First-principles data

rev-vdW-DF2 run on Ba2Pt6BSb in No. 166, neutral Ba monovacancy (V_Ba), pure-element reservoirs, 30-atom supercell (remark: doubtful: it includes the strain energy of another functional's geometry) finished: defect formation energy = 3.8 eV
DFT (PBEsol) run on In4GaB2As7 in No. 44, neutral As monovacancy (V_As) (next to 4 In), pure-element reservoirs, 28-atom supercell finished: defect formation energy = 1.4 eV
r2SCAN meta-GGA run on BaCuCrAs2 in No. 119, neutral Cr monovacancy (V_Cr), pure-element reservoirs, 25-atom supercell finished: defect formation energy = 1.3 eV
SevenNet-l3i5 (machine-learned potential) run on Mg4IrPdGe2 in No. 187, neutral Ge monovacancy (V_Ge) (next to 3 Ir), pure-element reservoirs, 32-atom supercell finished: defect formation energy = 1.6 eV
r2SCAN meta-GGA run on Al3PO7 in No. 160, neutral H interstitial (H_i), pure-element reservoirs, 33-atom supercell finished: defect formation energy = 4.8 eV
r2SCAN meta-GGA run on mullite-type Al5O6(BO3), neutral B monovacancy (V_B), B-rich finished: defect formation energy = 10.9 eV
r2SCAN meta-GGA run on KBC4N4 in I41/a, neutral C interstitial, 40-atom cell, from the pure elements finished: defect formation energy = 2.5 eV
DFT (PBEsol) run on In8Te2Se3S3, neutral In-on-Se antisite (In_Se) (site 2 of 3) in a sheet, pure-element reservoirs, 32-atom supercell finished: defect formation energy = 2.4 eV
MACE-MPA-0 (machine-learned potential) run on Zr2TiSe6, neutral Se-on-Ti antisite (Se_Ti) in a sheet, pure-element reservoirs, 36-atom supercell finished: defect formation energy = 4.4 eV
r2SCAN meta-GGA run on CaHfO3 in No. 148, neutral Ca monovacancy (V_Ca), Ca-rich finished: defect formation energy = 10.3 eV
DFT-LDA run on La2Y3ScTe6 in No. 2, neutral La-on-Y antisite (La_Y) (site 1 of 2), pure-element reservoirs, 36-atom supercell (remark: doubtful: it includes the strain energy of another functional's geometry) finished: defect formation energy = -0.6 eV
r2SCAN meta-GGA run on LaYCu2O2Te2 in No. 99, neutral O monovacancy (V_O), O-rich finished: defect formation energy = 6.6 eV